## Cu3Ga (Fm-3m)
r²SCAN results
unit cell volume: 194.5 Å³
number of formula units Z: 4
volume per atom: 12.16 Å³